Calculated properties

formula & symmetry & theory & result \\
\hline
HfNb₂Fe₉ & R-3m, rhombohedral & DFT-r2SCAN & field gradient Vzz (Hf) 17.2 ×10²¹ V/m²; field gradient's asymmetry (Hf) 0.00; quadrupole coupling size (Hf) 1398 MHz; highest NQR line (Hf) 300 MHz; field gradient Vzz (Nb) 2.12 ×10²¹ V/m²; field gradient's asymmetry (Nb) 0.00 \\
MoNiPt₆ & C2/m, monoclinic & DFT-r2SCAN & field gradient Vzz (Mo) -1.41 ×10²¹ V/m²; field gradient's asymmetry (Mo) 0.29; quadrupole coupling size (Mo) 0.752 MHz; highest NQR line (Mo) 0.222 MHz; field gradient Vzz (Ni) 6.39 ×10²¹ V/m² \\
Ba₂Cu₃Ge₅ & Ibam, orthorhombic & DFT-r2SCAN & field gradient Vzz (Ba) 3.56 ×10²¹ V/m²; field gradient's asymmetry (Ba) 0.35; quadrupole coupling size (Ba) 20.3 MHz; highest NQR line (Ba) 10.4 MHz \\
CaTiPt₂Zn & I-4m2, tetragonal & DFT-r2SCAN & field gradient Vzz (Ca) 2.85 ×10²¹ V/m²; field gradient's asymmetry (Ca) 0.00; quadrupole coupling size (Ca) 2.81 MHz; highest NQR line (Ca) 0.602 MHz; field gradient Vzz (Ti) 0.67 ×10²¹ V/m²; field gradient's asymmetry (Ti) 0.00 \\
C24H24I2S2Si2 & P-1 & r2SCAN+rVV10 & field gradient Vzz (Si) 2.85 ×10²¹ V/m²; field gradient's asymmetry (Si) 0.10; field gradient Vzz (S) 18.4 ×10²¹ V/m²; field gradient's asymmetry (S) 0.88; quadrupole coupling size (S) 31.0 MHz; highest NQR line (S) 17.4 MHz \\
Y₆CoSb₂ & P-62m, hexagonal & r2SCAN+rVV10 & field gradient Vzz (Co) 3.05 ×10²¹ V/m²; field gradient's asymmetry (Co) 0.00; quadrupole coupling size (Co) 31.0 MHz; highest NQR line (Co) 6.64 MHz; field gradient Vzz (Sb) -2.62 ×10²¹ V/m²; field gradient's asymmetry (Sb) 0.00 \\
Ba₂SnTe₂Se₂ & P2₁/m, monoclinic & r2SCAN+rVV10 & field gradient Vzz (Sn) -1.93 ×10²¹ V/m²; field gradient's asymmetry (Sn) 0.36; field gradient Vzz (Se) 28.3 ×10²¹ V/m²; field gradient's asymmetry (Se) 0.08 \\
LaCuSe₂ & P2/m, monoclinic & r2SCAN+rVV10 & field gradient Vzz (Cu) 1.02 ×10²¹ V/m²; field gradient's asymmetry (Cu) 0.53; quadrupole coupling size (Cu) 5.45 MHz; highest NQR line (Cu) 2.85 MHz \\
HfZrTiNiPd₃As₄ & Pm, monoclinic & DFT-r2SCAN & field gradient Vzz (Hf) 10.7 ×10²¹ V/m²; field gradient's asymmetry (Hf) 0.40; quadrupole coupling size (Hf) 870 MHz; highest NQR line (Hf) 183 MHz; field gradient Vzz (Zr) -2.60 ×10²¹ V/m²; field gradient's asymmetry (Zr) 0.20 \\
VCl₃·6H₂O & P2₁/c, monoclinic & r2SCAN+U+rVV10 & field gradient Vzz (V) -6.47 ×10²¹ V/m²; field gradient's asymmetry (V) 0.88; quadrupole coupling size (V) 8.13 MHz; highest NQR line (V) 1.60 MHz \\
LiScPaS₄ & Imma, orthorhombic & DFT-r2SCAN & field gradient Vzz (Li) -0.036 ×10²¹ V/m²; field gradient's asymmetry (Li) 0.61; quadrupole coupling size (Li) 0.035 MHz; highest NQR line (Li) 0.018 MHz; field gradient Vzz (Sc) 0.41 ×10²¹ V/m²; field gradient's asymmetry (Sc) 0.14 \\
Fe2Pt3Zn & P4/mmm & DFT-r2SCAN & field gradient Vzz (Fe) 2.66 ×10²¹ V/m²; field gradient's asymmetry (Fe) 0.00; field gradient Vzz (Zn) -2.07 ×10²¹ V/m²; field gradient's asymmetry (Zn) 0.00; quadrupole coupling size (Zn) 6.12 MHz; highest NQR line (Zn) 1.84 MHz \\